Simulation summary

* PtCo [#63]: r²SCAN + SOC magnetic hardness parameter 1.67, bound on the energy product 235 kJ/m³, spin magnetisation 1.09 T [experiment: PtCo (L1_0, P4/mmm): saturation magnetisation = 1 T (298 K)]